{"formula": "TiAuAl₂", "sg": "P4/mmm, #123", "case": "neutral Ti-site vacancy, supercell size: 32 atoms", "xc": "optB88-vdW", "density of electronic states g(E) within roughly 0.4 eV on either side of the Fermi level [states/eV per atom]": 0.504}
{"formula": "SrPdFeSb₂", "sg": "F222, #22", "xc": "r²SCAN", "density of electronic states g(E) within roughly 0.4 eV on either side of the Fermi level [states/eV per atom]": 0.447, "maximum local spin moment [μB]": 2.753}
{"formula": "Co2NiCu3", "sg": "P3m1", "xc": "OFR2", "density of electronic states g(E) within roughly 0.4 eV on either side of the Fermi level [states/eV per atom]": 0.800, "spin polarization around the Fermi energy [%]": -43.94, "maximum local spin moment [μB]": 1.683}
{"formula": "YFeC", "sg": "P4/nmm, #129", "xc": "r²SCAN", "density of electronic states g(E) within roughly 0.4 eV on either side of the Fermi level [states/eV per atom]": 0.772, "maximum zone-centre phonon frequency ω_max of the modelled cell [1/cm]": 561.3}
{"formula": "C18H10Cl2As2O4", "sg": "P21/c", "xc": "r²SCAN+D3(BJ)", "density of electronic states g(E) within roughly 0.4 eV on either side of the Fermi level [states/eV per atom]": 0.070}
{"formula": "BaSrMn₄O₆", "sg": "C2/m, #12", "xc": "PBEsol", "density of electronic states g(E) within roughly 0.4 eV on either side of the Fermi level [states/eV per atom]": 0.388, "spin polarization around the Fermi energy [%]": -9.05, "maximum local spin moment [μB]": 3.606}
{"formula": "Pt₂B", "sg": "P4/mmm, #123", "xc": "LDA", "density of electronic states g(E) within roughly 0.4 eV on either side of the Fermi level [states/eV per atom]": 0.294}
{"formula": "USbBi", "sg": "P4/nmm, #129", "case": "(001) plane strained biaxially by +2.4%", "xc": "HSE06", "density of electronic states g(E) within roughly 0.4 eV on either side of the Fermi level [states/eV per atom]": 0.380, "maximum local spin moment [μB]": 2.110}
{"formula": "SrSnCuSe₃", "sg": "P2₁/m, #11", "xc": "LDA", "remark": "doubtful: the average over energy may be far from the value at the Fermi level itself, and can even change the other way", "density of electronic states g(E) within roughly 0.4 eV on either side of the Fermi level [states/eV per atom]": 0.457}
{"formula": "V₉Mo₂", "sg": "C2/m, #12", "xc": "r²SCAN", "density of electronic states g(E) within roughly 0.4 eV on either side of the Fermi level [states/eV per atom]": 1.300}
{"formula": "1T-ZrTe₂", "xc": "HISS+SOC", "remark": "doubtful", "density of electronic states g(E) within roughly 0.4 eV on either side of the Fermi level [states/eV per atom]": 0.144}
{"formula": "Mg₃TiTa₃N₈", "sg": "R-3m, #166", "case": "neutral Ta antisite on the Mg site, supercell size: 30 atoms", "xc": "LDA", "remark": "doubtful: the average over energy may be far from the value at the Fermi level itself, and can even change the other way", "density of electronic states g(E) within roughly 0.4 eV on either side of the Fermi level [states/eV per atom]": 0.217}
{"formula": "Cu₁₂Ga₃Ge", "sg": "Fmm2, #42", "case": "(100) plane strained biaxially by +1%", "xc": "MS1", "density of electronic states g(E) within roughly 0.4 eV on either side of the Fermi level [states/eV per atom]": 0.299}
{"formula": "Ni2AuIn2", "sg": "P4/mbm", "case": "Zn substituting for In, 1 in 12", "xc": "PBEsol", "density of electronic states g(E) within roughly 0.4 eV on either side of the Fermi level [states/eV per atom]": 0.531}
{"formula": "β-MgAgSb", "sg": "P4/nmm, #129", "xc": "WC", "density of electronic states g(E) within roughly 0.4 eV on either side of the Fermi level [states/eV per atom]": 0.175}
{"formula": "Fe₆ScAlN", "sg": "P4mm, #99", "case": "superlattice period 1 + 1", "xc": "r²SCAN", "density of electronic states g(E) within roughly 0.4 eV on either side of the Fermi level [states/eV per atom]": 0.682, "spin polarization around the Fermi energy [%]": -43.58, "maximum local spin moment [μB]": 2.591}
{"formula": "TaMoN", "sg": "P4/nmm", "xc": "LDA", "density of electronic states g(E) within roughly 0.4 eV on either side of the Fermi level [states/eV per atom]": 0.283}
{"formula": "SrCa₂ZnN", "sg": "P4/mmm, #123", "case": "neutral interstitial N, supercell size: 30 atoms", "xc": "PBEsol", "density of electronic states g(E) within roughly 0.4 eV on either side of the Fermi level [states/eV per atom]": 0.628}
{"formula": "IrNi₅", "sg": "P-62m, #189", "case": "neutral Ni-site vacancy (next to 3 Ir and 9 Ni), supercell size: 36 atoms", "xc": "PBEsol", "density of electronic states g(E) within roughly 0.4 eV on either side of the Fermi level [states/eV per atom]": 1.529, "spin polarization around the Fermi energy [%]": -40.86, "net μ_spin per cell [μB]": 23.06, "maximum local spin moment [μB]": 0.752}
{"formula": "Ba₂Pd₃AgSb₄", "sg": "P-4m2, #115", "xc": "r²SCAN+rVV10", "density of electronic states g(E) within roughly 0.4 eV on either side of the Fermi level [states/eV per atom]": 0.435}
{"formula": "LaGaAl", "sg": "Amm2, #38", "xc": "optB88-vdW", "density of electronic states g(E) within roughly 0.4 eV on either side of the Fermi level [states/eV per atom]": 0.664}
{"formula": "ZrTiCo₂Ni₁₂", "sg": "I4/mmm, #139", "xc": "LDA", "density of electronic states g(E) within roughly 0.4 eV on either side of the Fermi level [states/eV per atom]": 1.125, "spin polarization around the Fermi energy [%]": -50.38, "Hill shear modulus [GPa]": 94.41, "Young's modulus (Voigt–Reuss–Hill average) [GPa]": 249.4, "maximum zone-centre phonon frequency ω_max of the modelled cell [1/cm]": 286.4, "maximum local spin moment [μB]": 1.732}
{"formula": "Sr₄BaZn", "sg": "P4/mmm, #123", "xc": "PBEsol", "density of electronic states g(E) within roughly 0.4 eV on either side of the Fermi level [states/eV per atom]": 1.234, "maximum zone-centre phonon frequency ω_max of the modelled cell [1/cm]": 114.0}
{"formula": "CaLa₂CBi", "sg": "P4/mmm, #123", "case": "C-site B, dopant: B, 16.7%", "xc": "BEEF-vdW", "density of electronic states g(E) within roughly 0.4 eV on either side of the Fermi level [states/eV per atom]": 0.593}
{"formula": "Ca₃La₆BC₂Ga₃", "sg": "C2/m, #12", "case": "in the Ca₃La₆BC₂Sn₃ lattice", "xc": "r²SCAN", "density of electronic states g(E) within roughly 0.4 eV on either side of the Fermi level [states/eV per atom]": 0.941}
{"formula": "K₂AuCl₄", "sg": "P4/mmm, #123", "xc": "r²SCAN+SOC", "remark": "doubtful: a missing or small moment may come from starting with too little spin, or none", "density of electronic states g(E) within roughly 0.4 eV on either side of the Fermi level [states/eV per atom]": 0.341}
{"formula": "TaW₄Mo₃", "sg": "Pmmm, #47", "case": "Mo-site Cr (site 1 of 2), 1 out of 12", "xc": "r²SCAN+rVV10", "density of electronic states g(E) within roughly 0.4 eV on either side of the Fermi level [states/eV per atom]": 0.424}
{"formula": "Ca₂Zn₃GaGe₄", "sg": "P-4m2, #115", "case": "neutral Zn antisite on the Ge site (site 3 of 3), supercell size: 30 atoms", "xc": "HSE06", "density of electronic states g(E) within roughly 0.4 eV on either side of the Fermi level [states/eV per atom]": 0.228}
{"formula": "ZrP", "sg": "R3m", "case": "S substituting for P (site 2 of 2), 1 in 14", "xc": "AM05", "density of electronic states g(E) within roughly 0.4 eV on either side of the Fermi level [states/eV per atom]": 0.332}
{"formula": "Al₃B₄N₆As", "sg": "R3m, #160", "case": "(0001) plane strained biaxially by +0.8%", "xc": "TPSS", "density of electronic states g(E) within roughly 0.4 eV on either side of the Fermi level [states/eV per atom]": 0.058, "E(ε) − E(0) [meV/atom]": 1.663, "average in-plane stress (σxx + σyy)/2 (tensile > 0) [GPa]": 3.519}
{"formula": "Pd3NiSn6", "sg": "P21/c", "case": "neutral Sn interstitial, 40-atom cell", "xc": "optB88-vdW", "density of electronic states g(E) within roughly 0.4 eV on either side of the Fermi level [states/eV per atom]": 0.405}
{"formula": "Hf3ZrC4", "sg": "Pm-3m", "case": "neutral Zr vacancy, 32-atom cell", "xc": "r²SCAN+SOC", "remark": "doubtful: the cell's symmetry or starting geometry may have kept it from a lower structure", "density of electronic states g(E) within roughly 0.4 eV on either side of the Fermi level [states/eV per atom]": 0.228}